DFT results

## V3Rh4Ge [P21]
DFT-r2SCAN results
V/N: 13.7 A^3/atom

## hydrogen on an interstitial interface site of a TiSi(111) film on Si(001), 1.12×10¹⁴ cm⁻²
DFT-r2SCAN results
remark: an idealized interface; this method failed its lab check
electron SBH: 0.32 eV
Schottky barrier height for holes: 0.46 eV

## CrV3Se6 [P-1]
DFT-r2SCAN results
root-mean-square displacement of chromium atoms along a at 298 K: 0.088 Å
Cr rms displacement from equilibrium along b, ⟨u_b²⟩^(1/2), at 298 K: 0.087 Å
rms thermal displacement of Cr atoms parallel to c at 298 K: 0.086 Å
root-mean-square displacement of vanadium atoms along a at 298 K: 0.098 Å
V rms displacement from equilibrium along b, ⟨u_b²⟩^(1/2), at 298 K: 0.104 Å
rms thermal displacement of V atoms parallel to c at 298 K: 0.095 Å

## Ru2MoSi [P4/mmm]
DFT-r2SCAN results
ε1 at 633 nm: 14
Im(ε) at 633 nm: 34

## Cu2O(110) deposited on CsBr(110)
r2SCAN+rVV10 results
work per unit area to separate the interface into two free surfaces: 1.12 J/m2
shortest distance across the interface: 2.29 Å
interface dipole barrier: 1.31 eV

## Mo2FeNi3 [P6_3/mmc]
DFT-r2SCAN results
orbital-resolved DOS at EF for Mo 4d (eV⁻¹ per Mo atom): 0.88
orbital-resolved DOS at EF for Fe 3d (eV⁻¹ per Fe atom): 0.23
orbital-resolved DOS at EF for Ni 3d (eV⁻¹ per Ni atom): 0.42

## LiCa4GaAs4 [Cm]
DFT-r2SCAN results
density ρ: 3.69 g/cm^3
energy relative to competing phases: 30 meV per atom
cohesive energy: 3.60 eV/atom

## La4Ir2Ge [I-42d]
DFT-r2SCAN results
ε1 at 633 nm: 6.1
Im(ε) at 633 nm: 23

## GaS [R-3m], F on S's site
r2SCAN+rVV10 with HSE06 band edges results
remark: further charges may be stable
ZPL energy for electron capture by the 0 charge state: 1.21 eV
reorganization energy for electron capture by the q = 0 defect: 0.83 eV
avg. phonon energy (e⁻ capture at q = 0): 18 meV
S (Huang–Rhys, lower bound) for e⁻ capture at q = 0: 47.4
classical CC-diagram barrier to nonradiative electron trapping by a defect of charge 0: 0.04 eV

## CuSbTe (100) [Pnma], 12.8 Å thick
DFT-r2SCAN results
surface energy per unit area: 0.33 J/m2

## ScY2N3 [Immm]
PET-OMat-S (machine-learned potential) results
lowest Γ-point phonon frequency excluding acoustic modes (imaginary reported as negative): -66.78 cm⁻¹

## ZrSeSBr2 [P-1]
r2SCAN+rVV10 results
electron occupation of the 4d subshell per zirconium atom: 2.7
electron occupation of the 4p subshell per selenium atom: 4.1
band center ε_4p − E_VBM of occupied Se states: -2.66 eV
electron occupation of the 3p subshell per sulfur atom: 4.3
band center ε_3p − E_VBM of occupied S states: -3.29 eV
electron occupation of the 4p subshell per bromine atom: 5.3

## B1 NaF, conduction electrons
HSE06 with spin–orbit coupling results
highest power factor normalised by the relaxation time at room temperature: 3.2 ×10¹⁰ W/(m K² s)
highest power factor normalised by the relaxation time at 600 K: 8.9 ×10¹⁰ W/(m K² s)
highest power factor normalised by the relaxation time at 900 K: 16 ×10¹⁰ W/(m K² s)

## TlTi5Se8 [C2/m]
DFT-r2SCAN results
density ρ: 5.86 g/cm^3

## tetragonal TlInTe2 [I4/mcm], conduction electrons
HSE06 with spin–orbit coupling results
S (300 K, doping 1e+18 cm⁻³): -482 μV K⁻¹
S (300 K, doping 1e+19 cm⁻³): -288 μV K⁻¹
S (300 K, doping 1e+20 cm⁻³): -123 μV K⁻¹
S (300 K, doping 1e+21 cm⁻³): -31 μV K⁻¹

## PbMoF6 [R-3]
CHGNet 0.3.0 (machine-learned potential) results
lowest Γ-point phonon frequency excluding acoustic modes (imaginary reported as negative): 78.50 cm⁻¹